Simulation summary

Mg1 O9 Ru2 Sr3 (No. 14) / DFT-r2SCAN / pressure derivative of the band gap -6.5 meV/GPa / calculated volumetric deformation potential of the energy gap 1.00 eV / calculated hydrostatic deformation potential of the lowest direct gap (dE/d ln V) 1.00 eV / logarithmic derivative of the magnetic moment with respect to volume 0.36 / inverse volume compressibility 153 GPa
stannite Cu₂BeSnS₄ / DFT-r2SCAN / pressure derivative of the band gap 28.0 meV/GPa / calculated volumetric deformation potential of the energy gap -2.31 eV / calculated hydrostatic deformation potential of the lowest direct gap (dE/d ln V) -2.31 eV / inverse volume compressibility 82.5 GPa